Calculated properties

Within PET-OMAD-S (machine-learned potential), ordered Zr0.25Ti0.75O2 (I-42m) is found to have a conventional cell volume of 242.1 Å³ and a number of atoms in the cell of 24. Nb5CrRuPd (Pmm2) was studied in PBEsol, where its conventional cell volume equals 128.3 Å³ and its number of atoms in the cell equals 8. CsCuTe (C2/m) was studied in r²SCAN+rVV10, where its conventional cell volume equals 410.0 Å³ and its number of formula units Z equals 4. Within r2SCAN, CaCu4Sn (F-43m) is found to have a conventional cell volume of 371.3 Å³ and a number of atoms in the cell of 24. Within MACE-MPA-0 (machine-learned potential), MgSnHfO4 (Imma) is found to have a conventional cell volume of 406.8 Å³ and a number of formula units Z of 4. Within PBE0, Laves phase CsBi2 (Fd-3m) is found to have a conventional cell volume of 931.9 Å³ and a number of formula units Z of 8. CsReCl6 (R-3) was studied in PET-OMat-S (machine-learned potential), where its conventional cell volume (hexagonal axes) equals 764.4 Å³ and its number of formula units Z equals 3. Cu3BiS4 (P-43m) was studied in PET-MAD-S 1.6 (machine-learned potential), where its conventional cell volume equals 162.3 Å³ and its number of atoms in the cell equals 8. Hg4MgS5 (R-3m) was studied in N12, where its conventional cell volume (hexagonal axes) equals 602.2 Å³ and its number of formula units Z equals 3. In2Al4N3As3 (P3m1) was studied in r2SCAN, where its conventional cell volume equals 213.3 Å³ and its number of formula units Z equals 1. Rb3K2AuSb2 (R-3m) was studied in HSE06, where its conventional cell volume (hexagonal axes, 24 atoms) equals 945.3 Å³. KLiSe (P-6m2) was studied in r2SCAN, where its conventional cell volume equals 77.82 Å³ and its number of formula units Z equals 1. C9H11NO3 (P1) was studied in optPBE-vdW, where its conventional cell volume (Z = 1) equals 222.3 Å³. Co3TeSe2 (Pmmn) was studied in r2SCAN, where its conventional cell volume equals 266.4 Å³, its number of formula units Z equals 2 and its volume per atom equals 22.20 Å³. ReSTe (P-6m2) was studied in PBE+D3(BJ), where its conventional cell volume (Z = 2) equals 120.7 Å³ and its volume per atom equals 20.11 Å³. Within PBEsol, ScAl3N4 (Pm) is found to have a conventional cell volume (8 atoms) of 90.56 Å³. Within r2SCAN, HfRuSi (F-43m) is found to have a conventional cell volume of 216.2 Å³ and a number of atoms in the cell of 12. InLaS2 (R-3m) was studied in MACE-MPA-0 (machine-learned potential), where its conventional cell volume (hexagonal axes, Z = 3) equals 337.4 Å³. SrPd2GaAl (I-4m2) was studied in r2SCAN, where its conventional cell volume equals 201.9 Å³, its number of atoms in the cell equals 10 and its volume per atom equals 20.19 Å³. AlB5Sb5As (Pm) was studied in PBEsol, where its conventional cell volume (12 atoms) equals 224.6 Å³. Within PBEsol, CsSc2ZrTe2 (P4/mmm) is found to have a conventional cell volume of 166.3 Å³, a number of formula units Z of 1 and a volume per atom of 27.71 Å³. Sr2CdO3 (Immm) was studied in r2SCAN, where its conventional cell volume equals 195.5 Å³, its number of atoms in the cell equals 12 and its volume per atom equals 16.29 Å³. Within PET-OMAD-S (machine-learned potential), Ti2GaN (R3m) is found to have a conventional cell volume (hexagonal axes) of 152.2 Å³, a number of formula units Z of 3 and a volume per atom of 12.68 Å³. Within r²SCAN+rVV10, GaPO4 (I-4) is found to have a conventional cell volume (12 atoms) of 172.0 Å³. Within MACE-MPA-0 (machine-learned potential), LaCo3Ni2 (Cmmm) is found to have a conventional cell volume (Z = 2) of 174.3 Å³. Rb4Ga4SiBr12 (R3) was studied in r²SCAN+rVV10, where its conventional cell volume (hexagonal axes) equals 2230 Å³ and its number of atoms in the cell equals 63. Within PBE, ordered NiSi0.25Ge0.75 (I4mm) is found to have a conventional cell volume of 208.0 Å³ and a number of atoms in the cell of 16. Within HSE06, Zr4Pd3PtSnGeSi2 (Cm) is found to have a conventional cell volume of 931.5 Å³ and a number of atoms in the cell of 48. Within r²SCANh, MnIn2F6 (P-1) is found to have a conventional cell volume (Z = 1) of 123.8 Å³. Within r2SCAN, Tl2Ag5O6 (P-31m) is found to have a conventional cell volume (13 atoms) of 194.7 Å³ and a volume per atom of 14.98 Å³. Within r²SCAN+rVV10, CsTa3Te3 (P6_3/m) is found to have a conventional cell volume (14 atoms) of 429.1 Å³. Mg2ZnNi (P4/mmm) was studied in PET-OMat-S (machine-learned potential), where its conventional cell volume equals 62.72 Å³ and its number of atoms in the cell equals 4.